Simulation summary

monoclinic VPuCl6 (space group C2/m, no. 12) by r²SCAN+U+rVV10 -> spin polarisation of current 100 %
La4Co3O10 (space group Fmm2) by r²SCAN+U -> spin polarisation of current 100 %
tetragonal Cu2AgBaF8 (space group I-4, no. 82) by r²SCAN+U -> spin polarisation of current 100 %
tetragonal CuPd6Ni (space group P4/mmm, no. 123) by r2SCAN meta-GGA -> spin polarisation of current 31 %
trigonal ZnCuBa2O2Se2 (space group P3m1, no. 156) by r2SCAN meta-GGA -> spin polarisation of current -58 %
rhombohedral Np3PbCs3S8 (space group R-3m, no. 166) by r²SCAN+rVV10 -> spin polarisation of current 100 %
monoclinic Ce3Rb2S6 (space group C2/m, no. 12) by r²SCAN+rVV10 -> spin polarisation of current 100 %
rhombohedral Pu3MnLi4Se8 (space group R-3m, no. 166) by r2SCAN meta-GGA -> spin polarisation of current 100 %
rhombohedral VNp3Li4Se8 (space group R-3m, no. 166) by r2SCAN meta-GGA -> spin polarisation of current 100 %